When Pd5InSe (P4/mmm) is calculated with DFT (r2SCAN), the unit cell volume (Z = 1) is 115.9 Å³ and the volume per atom is 16.56 Å³.